rhombohedral germanium(II) selenide was studied in GGA-PBEsol, where its volume of the unit cell (hexagonal axes, Z = 3) equals 130.6 Å³.
Within GGA-PBE, PdCu2 (space group P-3m1) is found to have a volume of the unit cell of 39.75 Å³, a number of atoms in the cell of 3 and a volume per atom of 13.25 Å³.
NdH2F (space group Fm-3m) was studied in r²SCAN, where its volume of the unit cell (16 atoms) equals 167.2 Å³ and its volume per atom equals 10.45 Å³.
Within r²SCAN, Ba3ScInN4 (space group P-1) is found to have a volume of the unit cell (144 atoms) of 3509 Å³.
Within GGA-PBEsol, LaPtAs (space group P6_3/mmc) is found to have a volume of the unit cell of 131.2 Å³ and a number of atoms in the cell of 6.
Pr3MoO7 (space group P2_12_12_1) was studied in r²SCAN+U, where its volume of the unit cell (Z = 4) equals 645.0 Å³.
MgSnO2 (space group P4mm) was studied in PBE+D3(BJ), where its volume of the unit cell (Z = 1) equals 68.38 Å³ and its volume per atom equals 17.09 Å³.
LiTaO3 (lithium metatantalate) (space group Cmcm) was studied in MACE-MPA-0+D3(BJ) (machine-learned potential), where its volume of the unit cell (20 atoms) equals 286.0 Å³.